DFT results

We ran r²SCAN on V2RhC in R3m and found that its width of hyperbolic range is 0.00 eV and its mean interband ε2 from 800 to 2500 nm is 70. When Cu1 Ni1 Sc2 in No. 123 is calculated with r²SCAN, the width of hyperbolic range is 0.00 eV and the mean interband ε2 from 800 to 2500 nm is 12. We ran r²SCAN on In5 Rh1 Yb1 in No. 123 and found that its width of hyperbolic range is 0.00 eV and its mean interband ε2 from 800 to 2500 nm is 38. We ran r²SCAN on Au2 In1 Mg8 in No. 44 and found that its width of hyperbolic range is 0.00 eV and its mean interband ε2 from 800 to 2500 nm is 43. When Pr1 Sn2 in No. 65 is calculated with r²SCAN, the width of hyperbolic range is 0.00 eV and the mean interband ε2 from 800 to 2500 nm is 38. When Al1 Zn7 in No. 139 is calculated with r²SCAN, the width of hyperbolic range is 0.00 eV and the mean interband ε2 from 800 to 2500 nm is 29. We ran r²SCAN on HfRh8 in I4/mmm and found that its width of hyperbolic range is 0.00 eV and its mean interband ε2 from 800 to 2500 nm is 84. When NiPdPtSn in P4/nmm is calculated with r²SCAN, the width of hyperbolic range is 0.00 eV and the mean interband ε2 from 800 to 2500 nm is 33. We ran r²SCAN on Ni3 Pd1 Ti8 in No. 123 and found that its width of hyperbolic range is 0.00 eV and its mean interband ε2 from 800 to 2500 nm is 42. When P4 S1 Sc5 in No. 87 is calculated with r²SCAN, the width of hyperbolic range is 0.00 eV and the mean interband ε2 from 800 to 2500 nm is 2.9. When Mg2Pd5GeSi2 in P4/mbm is calculated with r²SCAN, the width of hyperbolic range is 0.00 eV and the mean interband ε2 from 800 to 2500 nm is 50. When Ag1 F12 In4 in No. 139 is calculated with r²SCAN, the width of hyperbolic range is 0.00 eV and the mean interband ε2 from 800 to 2500 nm is 0.29.